Formula & Space group & System & experimental value & Functional & Remark & Result \\
\hline
SnO2 & P63mc, No. 186 & free-standing 2D crystal, 2 monolayers & - & PET-MAD-S 1.6+D3(BJ) (machine-learned potential) & - & energy of cleavage 0.3 J/m2 \\
Cu4PdSc & F-43m, No. 216 & - & - & PBEsol with the coupling to phonons & - & electronic heat capacity coefficient γel 15.55 mJ/(mol K²) \\
Sn2NiNd (131) & Cmcm, No. 63 & - & - & learned potential, on a structure that it relaxed and DFT didn't & - & adsorption energy of atomic hydrogen with the structure optimized and evaluated by a machine-learning potential -0.12 eV; energy of adsorption of CH3 from a machine-learning force field (MLFF) at the MLFF-relaxed geometry 0.63 eV; adsorption energy difference E_ads(H) − E_ads(CH3) from MLIP relaxations -0.75 eV \\
EuGe2 & P-3m1 & - & - & r2SCAN & - & elastic shear modulus 27.3 GPa; modulus of elasticity 70 GPa \\
Nb4CN2 & I4/mmm, No. 139 & - & - & PET-MAD-S 1.6 (machine-learned potential) & without LO-TO splitting & highest phonon wavenumber at q = 0 (without LO–TO splitting) 604 cm^-1 \\
ScMoB2 & Pnma & - & - & PBEsol, Reuss's bound at 300 K & - & bulk modulus in the Reuss approximation at 300 K calculated with the PBEsol functional 194.1 GPa \\
Ga8Co9Ge2 & R-3m, No. 166 & - & - & r2SCAN & - & elastic shear modulus 88 GPa; modulus of elasticity 227 GPa \\
Sn3Sc2S7 & C2/m, No. 12 & - & - & r2SCAN+rVV10 & - & magnetization M 0.0 μB per atom \\
Rh2SrB2 & I4/mmm, No. 139 & - & - & PBE & - & crystal density 6.45 g/cm^3; energy above the convex hull of competing phases 28 meV atom⁻¹; cohesive energy of the solid 5.64 eV atom⁻¹; density of states at the Fermi level 0.16 per eV per atom \\
CdBa2As2 & Cmc21, No. 36 & - & - & r2SCAN+rVV10 & - & crystal density 5.53 g/cm^3; energy above the convex hull of competing phases -60 meV atom⁻¹; cohesive energy of the solid 3.54 eV atom⁻¹ \\
Pd2SrP2 & P4/mmm, No. 123 & - & - & r2SCAN & - & magnetization M 0.0 μB per atom \\
hexagonal TaB2 & - & at 4 GPa & TaB2 (AlB2 type, P6/mmm) at ambient pressure: resistivity 33 μΩ cm; TaB2 (P6/mmm) at ambient pressure: resistivity 14 μΩ cm (298 K, probably sintered sample) & r2SCAN & - & phonon contribution to the basal-plane electrical resistivity at 300 K 10.47 uOhm cm; c-axis electron-phonon resistivity at 300 K 10.42 uOhm cm; λep 1.014; electronic mean free path at T = 300 K 6.114 nm \\